| formula | symmetry | method | unit cell volume [Å³] | number of atoms in the cell |
|---|---|---|---|---|
| AgBiCl6Cs2 double perovskite | - | r2SCAN | 1261 | 40 |
| Sc3Si | Pnma | r2SCAN | 349.9 | 16 |